MgCr2SnSe6 [R3] | r²SCAN | rms atomic displacement of magnesium per Cartesian direction at 298 K 0.108 angstrom | rms atomic displacement of chromium per Cartesian direction at 298 K 0.082 angstrom | rms atomic displacement of tin per Cartesian direction at 298 K 0.089 angstrom | rms atomic displacement of selenium per Cartesian direction at 298 K 0.088 angstrom
AgGaAl4S8 [P-42m] | r²SCAN | rms atomic displacement of silver per Cartesian direction at 298 K 0.157 angstrom | rms atomic displacement of gallium per Cartesian direction at 298 K 0.096 angstrom | rms atomic displacement of aluminum per Cartesian direction at 298 K 0.096 angstrom | rms atomic displacement of sulfur per Cartesian direction at 298 K 0.100 angstrom
defect stannite ZnGa2Se4 | r²SCAN | rms atomic displacement of zinc per Cartesian direction at 298 K 0.112 angstrom | rms atomic displacement of gallium per Cartesian direction at 298 K 0.099 angstrom | rms atomic displacement of selenium per Cartesian direction at 298 K 0.097 angstrom
FeNi5 [Cmmm] | r²SCAN | rms atomic displacement of iron per Cartesian direction at 298 K 0.064 angstrom | rms atomic displacement of nickel per Cartesian direction at 298 K 0.064 angstrom
Mg3B7O13F [R3c] | r²SCAN | rms atomic displacement of magnesium per Cartesian direction at 298 K 0.073 angstrom | rms atomic displacement of boron per Cartesian direction at 298 K 0.061 angstrom | rms atomic displacement of oxygen per Cartesian direction at 298 K 0.065 angstrom | rms atomic displacement of fluorine per Cartesian direction at 298 K 0.091 angstrom
wurtzite-derived MnGeN2 | r²SCAN | rms atomic displacement of manganese per Cartesian direction at 298 K 0.077 angstrom | rms atomic displacement of germanium per Cartesian direction at 298 K 0.059 angstrom | rms atomic displacement of nitrogen per Cartesian direction at 298 K 0.070 angstrom
In2Si2O7 [Fd-3m] | r²SCAN | rms atomic displacement of indium per Cartesian direction at 298 K 0.080 angstrom | rms atomic displacement of silicon per Cartesian direction at 298 K 0.054 angstrom | rms atomic displacement of oxygen per Cartesian direction at 298 K 0.065 angstrom
WGe2 [Pnma] | r²SCAN | rms atomic displacement of tungsten per Cartesian direction at 298 K 0.048 angstrom | rms atomic displacement of germanium per Cartesian direction at 298 K 0.060 angstrom